First-principles data

| compound | space group | system | functional | remark | result |
|---|---|---|---|---|---|
| Ag1 Nb2 P1 S10 | C2/c | - | HSE | - | calculated least direct gap 2.24 eV; calculated band gap with spin-orbit coupling 2.24 eV |
| F8 Na1 Os1 | P4/nmm | - | r2SCAN shifted to the HSE06 gap | - | refractive index at 589 nm (across c) 1.81; refractive index at 589 nm (along c) 1.79 |
| C2H3KN8O2 | P-1 | - | r2SCAN+rVV10 | - | elastic constant (C24) -1.5 GPa; elastic constant (C25) 1.1 GPa; elastic constant (C26) -14.6 GPa; elastic constant (C34) 5.9 GPa; elastic constant (C35) 4.1 GPa; elastic constant (C36) -1.7 GPa |
| SrTaTeO6 | P-31c | - | HSE | - | calculated band gap 0.00 eV |
| Cs1 Nb1 O6 U1 | P2₁/c | - | r2SCAN shifted to the HSE06 gap with spin–orbit coupling | - | onset of direct absorption at 1 per μm 3.86 eV; calculated onset above band gap 0.10 eV; onset of direct absorption at 10 per μm 4.60 eV; direct absorption at 589 nm 0.00 per μm; efficiency of an ideal solar cell 0.5 μm thick by direct absorption 0.2 % |
| Ga1 In1 O4 Zn1 | P2/m | vacancy-Mg pair (V_Ga–Mg_Zn), an ordered alloy | HSE | v_Ga can rearrange into a lower defect | binding energy (positive if they attract) (Fermi level at the conduction band's bottom) 0.01 eV |
| Ag1 Al6 Ca2 | C2/m | - | r²SCAN | metallic, and in good metals electrons carry most of the heat | bulk over shear modulus 1.73; longitudinal sound speed 6.00 km/s; transverse sound speed 3.43 km/s; mean sound speed 3.81 km/s; Debye temperature 416 K; minimum lattice thermal conductivity 0.96 W/(m K) |
| K1 Pd1 Se3 U1 | Cmcm | - | r2SCAN+rVV10 | - | distance to the next valence band of its spin 0.00 eV |
| Hf1 K1 Li1 Te3 | P2₁/m | - | r2SCAN+rVV10 | - | energy above hull 1 meV/atom; cohesive energy 3.92 eV/atom; density 5.43 g/cm³; formation energy with spin-orbit coupling -1.127 eV/atom |
| RbLiTlSe2 | C2/m | - | r2SCAN+rVV10 | - | reflectance (450 nm) 20 %; reflectance (550 nm) 15 %; reflectance (633 nm) 29 %; reflectance (650 nm) 31 % |
| orthorhombic LuNiO₃ | - | (1 1 1) slab | r²SCAN | - | surface energy 1.52 J/m2 |
| ZnMn2O4 | I41/amd | at 300 K | r2SCAN+U | - | median free path (heat carriers) 120 nm; median speed (heat carriers) 3.3 km/s; median lifetime (heat carriers) 26 ps |
| Ba2 Np1 O6 Zn1 | Fm3̄m | - | r2SCAN shifted to the HSE06 gap | - | onset of direct absorption at 10 per μm 4.44 eV; direct absorption at 589 nm 0.00 per μm; efficiency of an ideal solar cell 0.5 μm thick by direct absorption 0.0 % |
| Bi3 Rh1 Sr1 | Pmn2₁ | - | r2SCAN+rVV10 | - | states at Fermi level with spin-orbit coupling 0.51 per eV per atom |
| Mg1 S4 Zn3 | I4̄2m | S self-interstitial (Sᵢ) | r2SCAN with HSE06 band edges | - | zero phonon line (electron capture at charge +1) 3.07 eV; relaxation energy (electron capture at charge +1) 0.44 eV; mean phonon energy (electron capture at charge +1) 38 meV; lower bound on the Huang Rhys factor (electron capture at charge +1) 11.5; classical barrier to nonradiative capture (electron capture at charge +1) 3.97 eV; emission peak if radiative (electron capture at charge +1) 2.63 eV |
| Au1 B2 Zr2 | Cmmm | (1 1 0) slab, 6.1 Å film | MVS | - | density of states within about 0.2 eV of the Fermi level 0.626 states/eV per atom |